According to GGA-PBEsol, In2GaAlP4 (P3m1, trigonal) has a conventional cell volume of 182.1 Å³, a number of formula units Z of 1 and a volume per atom of 22.77 Å³.

At the DFT-LDA level, CdSO4 (anhydrous cadmium sulfate) (I-4, tetragonal) shows a unit cell volume (Z = 2) of 197.5 Å³ and a volume per atom of 16.46 Å³.